First-principles data

formula & space group & theory & result \\
\hline
HgCd₂S₂Se & P3m1 & LDA & cell volume 152.1 Å³; number of formula units Z 1 \\
Mn₂Ni₆H & P4/mmm & r²SCAN & cell volume 91.53 Å³; number of atoms in the cell 9; volume per atom 10.17 Å³ \\
Ag₂GaBi & R-3m & r²SCAN & cell volume (hexagonal axes, Z = 3) 260.0 Å³; volume per atom 21.67 Å³ \\
NaSrAs & P-62m & r2SCAN+rVV10 & cell volume 240.2 Å³; number of atoms in the cell 9; volume per atom 26.69 Å³ \\
Ca₃SiO & Imma & r²SCAN & cell volume (20 atoms) 414.8 Å³ \\
magnesium metaborate & Cccm & r²SCAN & cell volume (28 atoms) 228.6 Å³ \\
spinel Y₂MgSe₄ & - & PBEsol & cell volume 1536 Å³; number of atoms in the cell 56 \\
SrCr₂O₄ & Fd-3m & r2SCAN+U & cell volume 701.1 Å³; number of formula units Z 8; volume per atom 12.52 Å³ \\